{"compound": "Rb2NbBr6", "space_group": "I4/mmm, no. 139", "method": "HSE06", "calculated band gap [eV]": 1.45}
{"compound": "RuRh3Be16Al4", "space_group": "P3m1, no. 156", "method": "r2SCAN", "calculated band gap [eV]": 0.00}